Calculated properties

YFe3 (R-3m) by r2SCAN -> total spin moment 6.47 μB/formula unit